Computed values

Ni<sub>3</sub>Cd<sub>2</sub>TeO<sub>8</sub> (space group P4<sub>3</sub>32), temperature: 300
functional: Boltzmann equation in PET-OMat, on a structure that the potential relaxed and DFT didn't
remark: without scattering by spins
mean lattice thermal conductivity at 300 K by the Boltzmann equation in a learned potential: 5.66 W/(m K)
lattice thermal conductivity in its best direction at 300 K by the Boltzmann equation in a learned potential: 5.66 W/(m K)
lattice thermal conductivity in its worst direction at 300 K by the Boltzmann equation in a learned potential: 5.66 W/(m K)
ratio of the best direction's lattice thermal conductivity to the worst's at 300 K by the Boltzmann equation in a learned potential: 1.00
mean lattice thermal conductivity with one isotope of each element at 300 K by the Boltzmann equation in a learned potential: 5.71 W/(m K)
lattice thermal conductivity along a at 300 K by the Boltzmann equation in a learned potential: 5.66 W/(m K)